At the PET-MAD-S 1.6 (machine-learned potential) level, Ta2Se5 (Cmmm) shows a unit-cell volume of 396.5 Å³, a number of atoms in the cell of 14 and a volume per atom of 28.32 Å³.
According to PET-MAD (a learned potential that was trained on r2SCAN), at its own relaxed structure and not DFT's, gamma-tungstia has a unit cell volume of 432.3 Å³ and a number of formula units Z of 8.
According to DFT (PBEsol), the Ni-Ir compound Ni3Ir4 (No. 139) has a conventional cell volume (14 atoms) of 176.2 Å³.
According to rev-vdW-DF2, Sr2Te5F2 (No. 63) has a conventional cell volume of 1026 Å³ and a number of formula units Z of 4.
At the r2SCAN meta-GGA level, the zirconium niobium nitride ZrNb2N (No. 129) shows a conventional cell volume of 123.0 Å³, a number of formula units Z of 2 and a volume per atom of 15.38 Å³.
According to DFT (PBEsol), the yttrium indium nitride Y3InN4 (No. 139) has a unit-cell volume (16 atoms) of 223.2 Å³.
At the MS2 level, the tungsten silicide W2Si (No. 162) shows a conventional cell volume of 157.1 Å³ and a number of atoms in the cell of 9.
At the r2SCAN meta-GGA level, BaMg2Ir2 (I4/mmm) shows a volume of the conventional unit cell (Z = 2) of 221.4 Å³.
According to WC, B2Al4As5P (No. 156) has a unit cell volume of 232.7 Å³ and a number of formula units Z of 1.
According to r2SCAN meta-GGA, the yttrium nickel telluride Y12Ni6Te (No. 204) has a unit cell volume (Z = 2) of 933.3 Å³ and a volume per atom of 24.56 Å³.
According to r2SCAN+rVV10, K2HfGeO5 (Cmcm) has a volume of the conventional unit cell of 515.9 Å³ and a number of formula units Z of 4.
According to r2SCAN meta-GGA, the calcium magnesium gold phosphide Ca3Mg2Au2P4 (No. 164) has a cell volume of 233.2 Å³ and a number of atoms in the cell of 11.
At the r2SCAN meta-GGA level, Mg2GaCr3S8 (R-3m) shows a volume of the unit cell (hexagonal axes, 42 atoms) of 798.0 Å³ and a volume per atom of 19.00 Å³.
At the r2SCAN meta-GGA level, the barium silver copper arsenide BaAgCuAs2 (No. 129) shows a unit-cell volume of 214.7 Å³ and a number of formula units Z of 2.
According to r2SCAN meta-GGA, the Hf-Rh-Cu compound Hf2RhCu (No. 123) has a unit cell volume (Z = 1) of 67.84 Å³.
At the DFT-LDA level, Pb4SeS3 (Pm-3m) shows a volume of the unit cell of 204.7 Å³, a number of formula units Z of 1 and a volume per atom of 25.58 Å³.
At the r2SCAN meta-GGA level, the Sr-Ca compound SrCa (No. 51) shows a volume of the conventional unit cell of 199.2 Å³ and a number of formula units Z of 2.
At the r2SCAN meta-GGA level, Ag2Al3 (P-3m1) shows a cell volume V (5 atoms) of 88.19 Å³.
According to r2SCAN meta-GGA, GaAgCaSe2S (No. 1) has a unit cell volume (12 atoms) of 293.2 Å³ and a volume per atom of 24.44 Å³.
At the r2SCAN meta-GGA level, TiSnO3Te (R-3) shows a cell volume (hexagonal axes) of 780.5 Å³, a number of formula units Z of 6 and a volume per atom of 21.68 Å³.
According to r2SCAN meta-GGA, Hf2Ru (P-3m1) has a unit cell volume (6 atoms) of 109.6 Å³.
At the r2SCAN meta-GGA level, the lithium beryllium oxide Li2Be2O3 (No. 12) shows a volume of the unit cell (Z = 2) of 112.0 Å³ and a volume per atom of 8.000 Å³.
At the HISS level, the platinum telluride PtTe5 (No. 10) shows a cell volume V (Z = 1) of 177.5 Å³.
According to N12-SX, the magnesium aluminum niobium oxide Mg2AlNbO6 (No. 225) has a cell volume (40 atoms) of 426.6 Å³.